Calculated properties

mBEEF predicts that Zr2Te (P-3m1) has a volume of the unit cell of 72.68 Å³ and a number of formula units Z of 1.
PBE+U predicts that CoB2SnO6 (R-3) has a conventional cell volume (hexagonal axes, Z = 3) of 299.1 Å³.